Simulation summary

HfZr2InB (space group P4/mmm) by r2SCAN => imaginary dielectric function ε2 (interband only) at 0.5 eV 0.27, imaginary dielectric function ε2 (interband only) at 0.75 eV 1.1, imaginary dielectric function ε2 (interband only) at 1 eV 3.9, imaginary dielectric function ε2 (interband only) at 1.25 eV 9.6, imaginary dielectric function ε2 (interband only) at 1.5 eV 14, imaginary dielectric function ε2 (interband only) at 2 eV 18
orthorhombic CsSnH (space group No. 40), applied [010]–[100] shear of +1.5% by r2SCAN => frequency of the lowest Γ-point optical mode (negative values denote imaginary frequencies) 38.47 1/cm
orthorhombic LaY₂Ni (space group No. 63) by r2SCAN => magnetic moment on the lanthanum atom 0.09 Bohr magnetons, magnetic moment on the yttrium atom 0.11 Bohr magnetons, magnetic moment on the nickel atom 0.04 Bohr magnetons
C15 MgCu₂ by r2SCAN => CIE 1976 lightness 90, a* -2, color parameter b* 10, CIE 1976 a,b chroma 10
rhombohedral Tl₂Cu₃NpF₁₂ (space group No. 166) by r2SCAN+U+rVV10 => saturation magnetic polarisation Js 0.078 T
rhombohedral AgSn(SO₄)₂ (space group No. 148) by r2SCAN => magnetic moment per atom 0.0 μB/atom
triclinic C₂₀H₁₄MnO₁₀ (space group No. 2) by r2SCAN + SOC => spin magnetisation 0.14 T
a-Sn₀.₆₆Si₀.₂Mg₀.₁₄Ox by r2SCAN+rVV10 (remark: a learned potential made the glass) => density d 5.34 g/cm^3
rocksaline MgWN₂, (0001) surface plane by r2SCAN+rVV10 => surface energy per unit area 2.9 J m-2
titanium aluminum carbide 312 MAX phase, Ti 2p XPS peak, reference: titanium, in space group 194 by r2SCAN => core-level binding energy referenced to the Fermi level 453.93 eV, binding energy shift ΔEB 0.13 eV, ΔBE (initial-state contribution) -0.21 eV, final-state relaxation component of ΔBE 0.34 eV
rhombohedral MgAgAu₄Al₂ (space group No. 166) by r2SCAN => mean Mg Bader volume 5.2 Å3, mean Ag Bader volume 15.5 Å3, mean Au Bader volume 24.0 Å3, mean Al Bader volume 8.3 Å3
trigonal BaSrNiF₆ (space group No. 163) by r2SCAN+U => bulk modulus B0 56 GPa